Within r²SCAN, harmonic, Hf12S8Sr (P2/m, #10) is found to have a ratio of the lowest phonon gap's upper edge to its lower (1 if there is no gap) by r2SCAN of 1.27, a zero-point energy by r2SCAN of 34.1 meV per atom and a vibrational entropy at 298 K by r2SCAN of 676 J/(mol K).

Within r²SCAN, harmonic, Al7GeSc3Zn (Pmmm, #47) is found to have a ratio of the lowest phonon gap's upper edge to its lower (1 if there is no gap) by r2SCAN of 1, a zero-point energy by r2SCAN of 42.1 meV per atom and a vibrational entropy at 298 K by r2SCAN of 307 J/(mol K).

Ba2MgMoO6 (Fm-3m) was studied in r²SCAN, harmonic, where its ratio of the lowest phonon gap's upper edge to its lower (1 if there is no gap) by r2SCAN equals 1.03, its zero-point energy by r2SCAN equals 59.9 meV per atom and its vibrational entropy at 298 K by r2SCAN equals 216 J/(mol K).

In the lab, CdCr2S4 (Fd-3m) shows a heat capacity of 38.07 cal/(mol K) (spinel, 298.15 K, Cp). spinel CdCr2S4 (Fd-3m) was studied in harmonic phonons (r²SCAN, with PBEsol+U's Born charges), where its ratio of the lowest phonon gap's upper edge to its lower (1 if there is no gap) by r2SCAN equals 1, its zero-point energy by r2SCAN equals 44.2 meV per atom, its vibrational entropy at 298 K by r2SCAN equals 181.3 J/(mol K) and its harmonic heat capacity at 298 K by r2SCAN equals 154.7 J/(mol K).

Within r²SCAN+rVV10, harmonic, CdIn3Sb3Te (R3m, #160) (element: Te) is found to have a ratio of the lowest phonon gap's upper edge to its lower (1 if there is no gap) by r2SCAN of 1, a zero-point energy by r2SCAN of 20.9 meV per atom, a vibrational entropy at 298 K by r2SCAN of 360.8 J/(mol K), a mean frequency of Te's vibrations by r2SCAN of 102 cm⁻¹, a mean force constant of Te by r2SCAN of 91 N/m and a root-mean-square displacement of Te along one axis at 0 K by r2SCAN of 0.0417 Å.

B2Ir5Sc2Si (P4/mbm, #127) (element: Si) was studied in r²SCAN, harmonic, where its ratio of the lowest phonon gap's upper edge to its lower (1 if there is no gap) by r2SCAN equals 1.2, its zero-point energy by r2SCAN equals 44.9 meV per atom, its vibrational entropy at 298 K by r2SCAN equals 278 J/(mol K), its mean frequency of Si's vibrations by r2SCAN equals 270 cm⁻¹, its mean force constant of Si by r2SCAN equals 126 N/m and its root-mean-square displacement of Si along one axis at 0 K by r2SCAN equals 0.0484 Å.

HgMg2S4Zn (I-42m, #121) (element: Zn) was studied in r²SCAN, harmonic, where its ratio of the lowest phonon gap's upper edge to its lower (1 if there is no gap) by r2SCAN equals 1.03, its zero-point energy by r2SCAN equals 39.9 meV per atom, its vibrational entropy at 298 K by r2SCAN equals 245.6 J/(mol K), its mean frequency of Zn's vibrations by r2SCAN equals 145 cm⁻¹, its mean force constant of Zn by r2SCAN equals 106 N/m and its root-mean-square displacement of Zn along one axis at 0 K by r2SCAN equals 0.0489 Å.

Within r²SCAN, harmonic, Sr6CdHf(BO3)6 (R-3) (element: Sr) is found to have a ratio of the lowest phonon gap's upper edge to its lower (1 if there is no gap) by r2SCAN of 1.02, a zero-point energy by r2SCAN of 86.0 meV per atom, a vibrational entropy at 298 K by r2SCAN of 637 J/(mol K), a mean frequency of Sr's vibrations by r2SCAN of 132 cm⁻¹, a mean force constant of Sr by r2SCAN of 112 N/m and a root-mean-square displacement of Sr along one axis at 0 K by r2SCAN of 0.0417 Å.